Simulation summary

CuCoIn2Se5 (space group P-3) was studied in r²SCAN+rVV10 (remark: the magnetic order is undecided), where its net magnetic moment equals 0.13 μB per formula unit.

Within r2SCAN, Mg4ZnSe5 (space group Cmc21) is found to have a net moment m per formula unit of 0.00 μB.

InGaO2 (space group Pbca) was studied in r2SCAN, where its net magnetic moment equals 0.00 μB/formula unit.

Bi4Te2Se (space group P-3m1) was studied in r²SCAN+D4, where its total spin moment equals 0.00 μB per formula unit.

intermetallic Mn3Pt (space group P63/mmc) was studied in r2SCAN, where its magnetic moment equals 3.66 μB per formula unit.

lead selenide (PbSe3) (space group P21/m) was studied in r²SCAN+rVV10, where its total spin moment equals 0.00 μB/formula unit.

mercury technetium oxide (HgTcO4) (space group R-3) was studied in r2SCAN, where its magnetic moment equals 0.00 μB per formula unit.

Within r2SCAN, barium tin ruthenium oxide (BaSnRuO5) (space group P-6m2) (remark: the magnetic order is undecided) is found to have a total magnetic moment per formula unit of 1.00 μB.

Cu10ZnFe4Sn5S20 (space group I-42m) was studied in r2SCAN, where its total magnetic moment equals 0.00 μB/formula unit.

SnVBr4 (space group P2/m) was studied in r²SCAN+U+rVV10, where its total magnetic moment equals 3.0 μB per formula unit.

Within r2SCAN, copper zirconium fluoride (CuZrF6) (space group I4/m) (remark: the magnetic order is undecided) is found to have a magnetic moment of 0.00 μB/formula unit.

ScSbSi2Se6 (space group R3) was studied in r²SCAN+rVV10, where its magnetic moment equals 0.00 μB/formula unit.

intermetallic La2Co8AlGa (space group Immm) was studied in PBEsol (remark: another spin order may be lower), where its magnetic moment equals 7.95 μB per formula unit.

Sr23ThHfTe7O48 (space group P-1) was studied in r²SCANh, where its net magnetic moment equals 0.00 μB/formula unit.

Cu2CdSnTe2Se2 (space group C2) was studied in HSE06, where its total spin moment equals 0.00 μB/formula unit.

USi2 (space group I41/amd) was studied in r2SCAN (remark: the magnetic order is undecided), where its net magnetic moment equals 0.00 μB/formula unit.

NaVTeO6 (space group P3) was studied in PBEsol, where its total spin moment per formula unit equals 0.00 μB.

Within r2SCAN, BeGeP2 (space group I-42d) is found to have a net magnetic moment of 0.00 μB per formula unit.

magnesium scandium aluminum oxide (MgScAlO4) (space group R3m) was studied in r2SCAN, where its total spin moment equals 0.00 μB per formula unit.

NdIrSb (space group I41md) was studied in MS-B86bl (remark: another spin order may be lower), where its magnetic moment equals 3.08 μB per formula unit.

Within PBEsol, intermetallic Ti4Al (space group Imma) is found to have a net magnetic moment of 0.00 μB/formula unit.

cesium iron zinc arsenide (CsFe2Zn2As3) (space group P4mm) was studied in r2SCAN, where its magnetic moment equals 0.00 μB/formula unit.

GdAuSn (space group P63mc) was studied in r2SCAN, where its net moment per formula unit equals 0.00 μB.

Within r2SCAN, Sr2CoSe3O9 (space group P-1) is found to have a magnetic moment per formula unit of 0.00 μB.